Calculated properties

[r²SCAN] trigonal LiYCu2P2 (P-3m1, no. 164): main component Vzz of the EFG tensor at Li = 0.03 ×10²¹ V/m², main component Vzz of the EFG tensor at Y = 0.17 ×10²¹ V/m², ηQ(Y) = 0.00, main component Vzz of the EFG tensor at Cu = 3.62 ×10²¹ V/m², ηQ(Cu) = 0.00, absolute value of the nuclear quadrupole coupling constant of copper = 19.2 MHz
[r²SCAN] trigonal Li2CeAgBi2 (P-3m1, no. 164): main component Vzz of the EFG tensor at Bi = 4.97 ×10²¹ V/m², ηQ(Bi) = 0.02, absolute value of the nuclear quadrupole coupling constant of bismuth = 50.7 MHz, frequency of the uppermost Bi NQR line = 8.45 MHz
[r2SCAN+rVV10] trigonal Ba9Sb3N2 (P-3m1, no. 164): main component Vzz of the EFG tensor at N = 0.31 ×10²¹ V/m², ηQ(N) = 0.00, absolute value of the nuclear quadrupole coupling constant of nitrogen = 0.154 MHz, frequency of the uppermost N NQR line = 0.116 MHz
[r²SCAN] TiRh4Zn3 (I4/mmm): main component Vzz of the EFG tensor at Ti = -0.35 ×10²¹ V/m², ηQ(Ti) = 0.00, absolute value of the nuclear quadrupole coupling constant of titanium = 2.09 MHz, frequency of the uppermost Ti NQR line = 0.448 MHz, main component Vzz of the EFG tensor at Rh = -2.95 ×10²¹ V/m², ηQ(Rh) = 0.43
[r²SCAN] orthorhombic MnRu5Al6 (Immm, no. 71): main component Vzz of the EFG tensor at Mn = 2.77 ×10²¹ V/m², ηQ(Mn) = 0.99, absolute value of the nuclear quadrupole coupling constant of manganese = 22.1 MHz, frequency of the uppermost Mn NQR line = 5.85 MHz
[r2SCAN+U] orthorhombic CuZnAuO4 (Imma, no. 74): main component Vzz of the EFG tensor at Cu = -14.9 ×10²¹ V/m², ηQ(Cu) = 0.15, absolute value of the nuclear quadrupole coupling constant of copper = 79.4 MHz, frequency of the uppermost Cu NQR line = 39.8 MHz, main component Vzz of the EFG tensor at Zn = 1.57 ×10²¹ V/m², ηQ(Zn) = 0.42
[r²SCAN] orthorhombic Ca2Zn2Ga (Immm, no. 71): main component Vzz of the EFG tensor at Ca = 1.08 ×10²¹ V/m², ηQ(Ca) = 0.13, absolute value of the nuclear quadrupole coupling constant of calcium = 1.06 MHz, frequency of the uppermost Ca NQR line = 0.227 MHz, main component Vzz of the EFG tensor at Zn = 1.96 ×10²¹ V/m², ηQ(Zn) = 0.96
[r²SCAN] cubic RbY3F10 (Fm-3m, no. 225): main component Vzz of the EFG tensor at Rb = 0.00 ×10²¹ V/m², main component Vzz of the EFG tensor at Y = 3.43 ×10²¹ V/m², ηQ(Y) = 0.00
[r2SCAN+rVV10] tetragonal LiAcCl4 (I41/a, no. 88): main component Vzz of the EFG tensor at Li = 0.058 ×10²¹ V/m², ηQ(Li) = 0.00, absolute value of the nuclear quadrupole coupling constant of lithium = 0.057 MHz, frequency of the uppermost Li NQR line = 0.028 MHz, main component Vzz of the EFG tensor at Ac = -7.13 ×10²¹ V/m², ηQ(Ac) = 0.00
[r²SCAN] orthorhombic MgTiAu2 (Pmmm, no. 47): main component Vzz of the EFG tensor at Mg = 0.05 ×10²¹ V/m², absolute value of the nuclear quadrupole coupling constant of magnesium = 0.249 MHz, frequency of the uppermost Mg NQR line = 0.074 MHz, main component Vzz of the EFG tensor at Ti = 1.98 ×10²¹ V/m², ηQ(Ti) = 0.17
[r2SCAN+rVV10] monoclinic Rb2SrSn2Te4 (C2/m, no. 12): main component Vzz of the EFG tensor at Rb = -2.11 ×10²¹ V/m², ηQ(Rb) = 0.14, absolute value of the nuclear quadrupole coupling constant of rubidium = 6.80 MHz, frequency of the uppermost Rb NQR line = 3.41 MHz, main component Vzz of the EFG tensor at Sr = 1.32 ×10²¹ V/m², ηQ(Sr) = 0.79
[r²SCAN] Fe4NiPt (Pmmm): main component Vzz of the EFG tensor at Ni = 5.72 ×10²¹ V/m², ηQ(Ni) = 0.83, absolute value of the nuclear quadrupole coupling constant of nickel = 22.4 MHz, frequency of the uppermost Ni NQR line = 12.4 MHz